First-principles data

When beta-Cu$_{2}$HgI$_{4}$ [I$\bar{4}$2m] is calculated with r2SCAN+rVV10, the first moment of the normalized copper partial phonon density of states is 104 1/cm, the first moment of the normalized mercury partial phonon density of states is 60 1/cm and the first moment of the normalized iodine partial phonon density of states is 91 1/cm.
We ran r2SCAN meta-GGA on SmNi2Sb2 [P4/nmm] and found that its lightness (L*) is 77, its redness (a*) is -1, its CIE 1976 b* coordinate is 4 and its CIELAB chroma is 4.
We ran r2SCAN+rVV10 on I3OsPr3 [P21/m] and found that its formation enthalpy is -1.1 eV atom⁻¹.
When FeRu$_{4}$Co$_{4}$Ni [P4/m] is calculated with PBEsol+DMFT, the largest long-lived d-shell local moment in the paramagnetic state is 2.203 μ_B and the largest equal-time local magnetic moment of any d shell is 2.527 μ_B.
When SrNi5Sb2 [Immm] is calculated with r2SCAN meta-GGA, the number of 3d electrons per nickel atom in filled states is 9.0, the normalized first moment of the occupied Ni 3d projected density of states about E$_{F}$ is -1.63 eV, the number of 5s electrons per antimony atom in filled states is 1.7, the normalized first moment of the occupied Sb 5s projected density of states about E$_{F}$ is -10.20 eV, the number of 5p electrons per antimony atom in filled states is 3.8 and the normalized first moment of the occupied Sb 5p projected density of states about E$_{F}$ is -3.93 eV.
When chalcopyrite CuBS$_{2}$ is calculated with r2SCAN+rVV10, the ρ is 4.13 g/cm³, the decomposition energy ΔE$_{d}$ (compound minus competing phases) is -23 meV per atom and the cohesion energy is 4.60 eV atom⁻¹.
We ran r2SCAN+rVV10 with HSE06 band edges on a film of Ni$_{2}$Si (101) [Pnma] on SrZn$_{2}$P$_{2}$ (0001) [P$\bar{3}$m1] (remark: this method failed a lab check: a barrier's change between two metals on one substrate) and found that its n-type Schottky barrier is 0.669 eV and its p-type Schottky barrier is 0.776 eV.
When Ti4VIn3 [P4/mmm] is calculated with r2SCAN meta-GGA (remark: metallic, and in good metals electrons carry most of the heat), the Pugh's ratio B/G is 2.05, the compressional wave velocity is 5.18 km/s, the transverse acoustic velocity is 2.81 km/s, the mean sound velocity v$_{m}$ is 3.14 km/s, the Θ$_{D}$ is 356 K and the minimal lattice thermal conductivity (k$_{min}$) is 0.87 W m-1 K-1.
We ran r2SCAN meta-GGA on Y$_{6}$AgAl$_{5}$ [Cmmm] and found that its EFG V$_{zz}$ (Ag) is 0.58 ×10²¹ V/m² and its EFG asymmetry (Ag) is 0.60.
We ran r2SCAN+rVV10 on NaLiBeS$_{2}$ [P3m1] and found that its volume per atom is 16 A^3/atom.
When ErNbO6Pb2 [Fm-3m] is calculated with DFT (PBEsol), the magnetization M is 0.3 μB per atom.
When LaScNi$_{17}$ [R3m] is calculated with r2SCAN meta-GGA, the μ_La is -0.11 μ_B and the μ_Sc is -0.14 μ_B.
When YInTe2 [R-3m] is calculated with r2SCAN meta-GGA, the magnetization M is 0.0 μB per atom.
When CuAlCl4 [P-42c] is calculated with r2SCAN meta-GGA, the vibrational Helmholtz free energy at 50 K is 35 meV per atom, the vibrational Helmholtz free energy at 100 K is 30 meV per atom, the vibrational Helmholtz free energy at 298 K is -25 meV per atom, the vibrational Helmholtz free energy at 600 K is -165 meV per atom and the vibrational Helmholtz free energy at 1000 K is -409 meV per atom.
We ran r2SCAN meta-GGA on Y$_{6}$UO$_{12}$ [R$\bar{3}$] and found that its modulus of rigidity is 63.0 GPa, its Young's modulus is 165 GPa, its ν is 0.31, its ρ is 5.98 g/cm³, its bulk modulus (K) is 147 GPa and its universal anisotropy factor A$_{U}$ is 0.46.
We ran HSE06 hybrid DFT on Cd$_\text{Cu}$ (next to 8 In and 2 Ni) in NiAgCu$_{2}$In$_{8}$ [C222] (1 in 6) (remark: doubtful: it includes the strain energy of another functional's geometry) and found that its energy of substitution is 0.5 eV.
When Co$_{4}$SnS$_{8}$ [F$\bar{4}$3m] (at 600 K) is calculated with r2SCAN meta-GGA, the median phonon MFP for thermal transport is 49 nm, the median group speed of heat-conducting phonon modes is 2.9 km/s and the median relaxation time τ of the heat carriers is 16 ps.
We ran r2SCAN+U on the (01-12) surface of rhodochrosite (MnCO3) [R-3c] (ending in half a plane of CO over O) and found that its local magnetic moment of the topmost Mn atoms is 4.21 μ_B.
We ran r2SCAN meta-GGA on Sc$_{2}$GeSb [Cmcm] and found that its NN Ge–Ge separation is 2.73 Å and its NN Sc–Sb separation is 2.83 Å.
When Mn$_{2}$VGa [Fm$\bar{3}$m] is calculated with r2SCAN with spin–orbit coupling, the total spin magnetisation (μ₀M_spin) is 0.93 T. Measurements on it find a saturation moment per atom of 0.415 μB (L2_1).
We ran r2SCAN meta-GGA on LuFe$_{4}$Al$_{8}$ [I4/mmm] and found that its lightness (L*) is 75, its redness (a*) is 4, its CIE 1976 b* coordinate is 1 and its CIELAB chroma is 4.
When TiSi/Si (100), with segregated Hf is calculated with r2SCAN with HSE06 band edges (remark: this method failed its lab check), the n-type Schottky barrier is 0.47 eV and the p-type Schottky barrier is 0.65 eV.
When AcAlMoO$_{6}$ [P312] is calculated with r2SCAN meta-GGA, the electron band mass is 1.50 mₑ.
When Y$_{2}$Ga$_{2}$AlN$_{5}$ [R$\bar{3}$m] is calculated with PET-OMat-S (machine-learned potential), the lowest zone-center optical phonon frequency (negative if imaginary) is -184.8 1/cm.
We ran HSE06 hybrid DFT on SrNiZrS$_{3}$ [Cmcm] and found that its computed energy gap is 0.3 eV.
We ran HSE06 hybrid DFT on D019 Mn$_{3}$Ge (+2.4% biaxial strain in the (0001) plane) and found that its lowest zone-center optical phonon frequency (negative if imaginary) is 77.81 1/cm.
When Na$_{2}$Li$_{2}$P$_{2}$S$_{6}$ [C2/m] is calculated with r2SCAN with spin–orbit coupling, the SOC-induced valence-band spin splitting is 0.00 meV, the spin-splitting parameter α of the valence band is 0.00 eV Å, the spin splitting Δ$_{CB}$ is 0.00 meV and the conduction-band spin-splitting coefficient α is 0.00 eV Å.
We ran r2SCAN+rVV10 on TiAsS$_{4}$ [P2/m] and found that its centre-to-centre layer separation in the crystal is 5.79 Å and its shortest interlayer contact is 3.61 Å.
We ran r2SCAN meta-GGA on the Sr$_{2}$GeN$_{2}$(1 0 0) surface [P4$_{2}$/mbc] (top layer Ge, then N) and found that its surface relaxation Δz of the outer Ge atoms (relative to the slab center, outward positive) is 0.15 Å.
We ran HSE06 hybrid DFT on NaSbSe2 [R-3m] (-0.75% biaxial strain in the (11-20) plane) and found that its lowest zone-center optical phonon frequency (negative if imaginary) is 28.69 1/cm.
We ran r2SCAN meta-GGA on Ca$_{2}$La$_{2}$Ir [P4/mmm] and found that its mean Bader basin volume V$_{Bader}$ of Ca is 30.2 Å3, its mean Bader basin volume V$_{Bader}$ of La is 39.2 Å3 and its mean Bader basin volume V$_{Bader}$ of Ir is 46.4 Å3.
We ran r2SCAN meta-GGA on YIr$_{2}$In$_{7}$ [I4/mmm] and found that its spectral reflectance R(λ) at 450 nm is 46 %, its spectral reflectance R(λ) at 550 nm is 58 %, its spectral reflectance R(λ) at 633 nm is 55 % and its spectral reflectance R(λ) at 650 nm is 54 %.